First-principles data

| Formula | Symmetry | Case | expt. | Method | Result |
|---|---|---|---|---|---|
| WNi<sub>3</sub> | No. 139 | - | - | PBEsol | electronic DOS in a window of about ±0.2 eV centered on the Fermi energy 0.677 states/eV per atom; average band velocity magnitude at E<sub>F</sub> 3.133 10⁵ m/s; G<sub>VRH</sub> 113.4 GPa; E<sub>Hill</sub> 299.3 GPa; elastic stiffness coefficient c<sub>11</sub> 369.4 GPa; elastic stiffness coefficient c<sub>12</sub> 250.0 GPa |
| Lu<sub>2</sub>N | No. 166 | - | - | rVV10 | electronic DOS in a window of about ±0.2 eV centered on the Fermi energy 0.617 states/eV per atom; average band velocity magnitude at E<sub>F</sub> 3.729 10⁵ m/s |
| MnFeCo<sub>3</sub>PtNi<sub>2</sub> | No. 10 | - | - | HSE12 | electronic DOS in a window of about ±0.2 eV centered on the Fermi energy 0.218 states/eV per atom; spin polarization near E<sub>F</sub> -31.52 %; highest spin magnetic moment among all atomic sites 3.972 μ_B |
| Al2In2PAs3 | C2/m | +2.4% biaxial strain in the (001) plane | - | r²SCAN | electronic DOS in a window of about ±0.2 eV centered on the Fermi energy 0.387 states/eV per atom; elastic strain energy 10.09 meV/atom; ⟨σ<sub>∥</sub>⟩ (tension positive) 3.307 GPa |
| V<sub>3</sub>In<sub>2</sub> | No. 166 | under 2 GPa pressure | - | AM05 | electronic DOS in a window of about ±0.2 eV centered on the Fermi energy 0.887 states/eV per atom |
| WCuAl<sub>2</sub> | No. 139 | - | - | OFR2 | electronic DOS in a window of about ±0.2 eV centered on the Fermi energy 0.971 states/eV per atom; average band velocity magnitude at E<sub>F</sub> 2.262 10⁵ m/s |
| NbPt | No. 10 | - | - | LDA | electronic DOS in a window of about ±0.2 eV centered on the Fermi energy 0.561 states/eV per atom |
| Cu<sub>2</sub>SiO<sub>3</sub> | No. 44 | - | - | r²SCAN | electronic DOS in a window of about ±0.2 eV centered on the Fermi energy 0.246 states/eV per atom |
| Zr<sub>3</sub>TiC<sub>2</sub>Ga<sub>2</sub> | No. 156 | - | - | SOGGA11 | electronic DOS in a window of about ±0.2 eV centered on the Fermi energy 0.349 states/eV per atom |
| TiCu<sub>2</sub>Al | No. 225 | -2.4% equibiaxial strain in (111) | - | PBEsol | electronic DOS in a window of about ±0.2 eV centered on the Fermi energy 0.413 states/eV per atom; average band velocity magnitude at E<sub>F</sub> 5.057 10⁵ m/s; elastic strain energy 17.41 meV/atom; ⟨σ<sub>∥</sub>⟩ (tension positive) -8.602 GPa |
| Pd<sub>3</sub>Sn | No. 225 | - | - | optB88-vdW | electronic DOS in a window of about ±0.2 eV centered on the Fermi energy 0.419 states/eV per atom; average band velocity magnitude at E<sub>F</sub> 8.349 10⁵ m/s |
| bcc Fe | Im-3m | - | ordered moment 2.2 μB (for Fe, polarized neutron diffraction) | LDA (VWN) | electronic DOS in a window of about ±0.2 eV centered on the Fermi energy 0.994 states/eV per atom; average band velocity magnitude at E<sub>F</sub> 4.151 10⁵ m/s; spin polarization near E<sub>F</sub> 40.05 %; highest spin magnetic moment among all atomic sites 2.074 μ_B |
| Ti<sub>3</sub>CuAl<sub>2</sub> | No. 156 | - | - | r²SCAN | electronic DOS in a window of about ±0.2 eV centered on the Fermi energy 0.956 states/eV per atom; elastic stiffness coefficient c<sub>11</sub> 96.28 GPa; elastic stiffness coefficient c<sub>12</sub> 138.7 GPa; elastic stiffness coefficient c<sub>13</sub> 81.04 GPa; elastic stiffness coefficient c<sub>33</sub> 222.6 GPa; elastic stiffness coefficient c<sub>44</sub> 42.89 GPa |
| Ta | No. 223 | - | - | LDA | electronic DOS in a window of about ±0.2 eV centered on the Fermi energy 1.119 states/eV per atom |
| In<sub>2</sub>Cu | No. 164 | - | - | r2SCAN+D3(BJ) | electronic DOS in a window of about ±0.2 eV centered on the Fermi energy 0.358 states/eV per atom |
| LaRu<sub>2</sub>FeO<sub>6</sub> | No. 146 | -1.2% equibiaxial strain in (0001) | - | r²SCAN | electronic DOS in a window of about ±0.2 eV centered on the Fermi energy 0.400 states/eV per atom; spin polarization near E<sub>F</sub> -99.27 %; highest spin magnetic moment among all atomic sites 3.926 μ_B; elastic strain energy 2.445 meV/atom; ⟨σ<sub>∥</sub>⟩ (tension positive) -2.728 GPa |